1. ZrMoO4 (I4_1/amd, no. 141): G0W0@HSE06 smallest same-spin direct gap from G0W0 on top of HSE06 3.80 eV, CBM spin splitting ΔE_CBM (G₀W₀/HSE06) 0.28 eV, Eg (G0W0/HSE06) 3.20 eV, energy separation between spin-up and spin-down valence band maxima from one-shot GW on HSE06 1.38 eV